formula, symmetry, method, remark, result
RbCsTeCl2F4, "P-1, no. 2", r2SCAN, -, net magnetic moment 0.00 μB per formula unit
Sn2Mn3Ta3, "P-6m2, no. 187", PBE, another spin order may be lower, total spin moment 5.14 μB per formula unit
AlInCd4Mg10Tl2Se16, "Pm, no. 6", r2SCAN, -, total magnetic moment 0.00 μB/formula unit
Pt3Pd3Cr2, "Fmmm, no. 69", r2SCAN, not the ground state, M_tot 0.00 μB per formula unit